DFT results

Q: What does PET-OMat-S (machine-learned potential) give for Sn$_3$GeS$_6$SeTe (Cm, #8)?
A: The conventional cell volume is 597.5 Å³, the number of formula units Z is 2 and the volume per atom is 24.90 Å³.

Task: estimate the HSE06 hybrid DFT result for Zn2TiO4 (P4322).
Answer: cell volume 303.0 Å³ and number of atoms in the cell 28